Calculated properties

Pd6Sr3As4P2 [#71]; DFT-r2SCAN; plasma frequency ω_p: 3.86 eV; √⟨v_F²⟩: 5.53 ×10⁵ m/s; bulk resistivity × electron mean free path: 19.1 ×10⁻¹⁶ Ω m²; minimum plasma frequency: 2.32 eV; largest principal value of ω_p: 4.88 eV; ρλ product along the best axis: 12.9 ×10⁻¹⁶ Ω m²